First-principles data

Formula; Symmetry; Method; Result; experiment
CHfNTi; P3m1; MACE-MPA-0 (machine-learned potential); lowest zone-center optical phonon frequency (negative if imaginary) 176.1 cm-1; -
F4NaSeTa; Cc; r²SCAN+rVV10; magnetization M 0.00 μ_B/atom; -
Rh3Zn5; Pnma; r²SCAN+rVV10; E_form -0.43 eV per atom; -
AlCuSc; P-62m; DFT (r2SCAN); E_form -0.49 eV per atom; -
N4UY3; Pm-3m; DFT (r2SCAN); mean atomic volume 14.7 A^3/atom; -
AsMnNi; P4/nmm; r²SCAN+rVV10; "density ρ 7.59 g/cm3; formation energy ΔEcp relative to the most competing phases -46 meV per atom; cohesive energy of the solid 4.23 eV per atom; total DOS at the Fermi energy 0.50 per eV per atom"; -
MoFeB2; I41md; SevenNet-0 (machine-learned potential); C44 58.06 GPa; -
Br6Hf2Te; C2/m; r²SCAN+rVV10; "density ρ 5.54 g/cm3; formation energy ΔEcp relative to the most competing phases 31 meV per atom; cohesive energy of the solid 4.19 eV per atom"; -
WSCl4; I4; hybrid DFT (HSE06); calculated electronic band gap 2.95 eV; -
Ba2HO3Sc; I4mm; DFT (r2SCAN); E_form -2.80 eV per atom; -
FeNiSb2Ti2; R3m; hybrid DFT (HSE06); calculated electronic band gap 1.51 eV; -
VSbO4; Cc; hybrid DFT (HSE06); calculated Eg^dir 2.69 eV; -
berndtite (tin disulfide); P-3m1; DFT (LDA); lowest zone-center optical phonon frequency (negative if imaginary) 206.9 cm-1; -
AlNi2Ti; Fm-3m; DFT (PBE); "shear modulus 63 GPa; Young's modulus 168 GPa"; AlNi2Ti (phase not stated): Young's modulus 262.3 GPa (reaction phase in brazed joint, nanoindentation)
Si–O–Si(O) dimer capped with chlorine on the left and hydrogen on the right, at a strain of +1.2%; -; Quantum ESPRESSO (PBE, equivalent core); "ΔBE(O 1s) -0.47 eV; Si(2p) core-electron binding energy shift at the left atom 1.73 eV"; -
L10 CuPd; -; PET-OMAD-S (machine-learned potential); "shear modulus (VRH average) 47.66 GPa; aggregate Young's modulus Y (VRH) 130.6 GPa; highest phonon frequency at q = 0 for the cell used in the calculation 239.3 cm-1; Poisson's ratio (Hill) 0.370"; -